Simulation summary

V5ZnGa4 (P4/mmm) by r²SCAN -> E<sub>f</sub> -0.3 eV atom⁻¹